DFT results

Within r2SCAN meta-GGA, Pd$_{3}$Ni$_{4}$W [I4/mmm] is found to have a unit cell volume (Z = 2) of 203.8 Å³.
GaIr$_{2}$LaSi [I4mm] was studied in HSE06 hybrid DFT, where its unit-cell volume (10 atoms) equals 181.1 Å³.
Within rev-vdW-DF2, Te$_{3}$As$_{4}$ [R$\bar{3}$m] is found to have a cell volume V (hexagonal axes, 42 atoms) of 1096 Å³.
ZnNa$_{4}$ [I4/mmm] was studied in PET-OMAD-S (machine-learned potential), where its cell volume (10 atoms) equals 303.4 Å³.